According to PBEsol, CdHgSTe in No. 156 has a unit cell volume of 118.8 Å³ and a number of formula units Z of 1.
At the WC level, TaZrTi₂Si₄ in No. 47 shows a unit cell volume of 124.3 Å³, a number of atoms in the cell of 8 and a volume per atom of 15.54 Å³.
At the PET-OMat-S (machine-learned potential) level, GeSi₄C₅ in No. 8 shows a cell volume of 229.0 Å³, a number of formula units Z of 2 and a volume per atom of 11.45 Å³.
According to LDA, LiBiTe₂ in No. 166 has a unit cell volume (hexagonal axes) of 335.4 Å³ and a number of formula units Z of 3.
According to HSEsol, PbSnS₂ in No. 123 has a unit cell volume (Z = 1) of 98.79 Å³.
At the PBE level, Co₂HfSi₂ in No. 139 shows a cell volume (10 atoms) of 133.5 Å³.
According to PET-OMat-S (machine-learned potential), B₂PSb in No. 160 has a unit-cell volume (hexagonal axes) of 179.8 Å³ and a number of atoms in the cell of 12.
At the optB86b-vdW level, Ni₂Al in No. 36 shows a volume of the unit cell of 141.7 Å³, a number of atoms in the cell of 12 and a volume per atom of 11.81 Å³.
At the OFR2 level, Lu3C2 in P-3m1 shows a cell volume of 91.75 Å³ and a number of formula units Z of 1.
According to PBEsol, Ti₅Pt₄Au in No. 123 has a cell volume V (Z = 1) of 152.0 Å³.
According to PBE+D3(BJ), distorted 1T-niobium ditelluride has a conventional cell volume (18 atoms) of 450.6 Å³ and a volume per atom of 25.03 Å³.
At the r2SCAN level, B₂CS in No. 122 shows a volume of the conventional unit cell of 141.2 Å³ and a number of atoms in the cell of 16.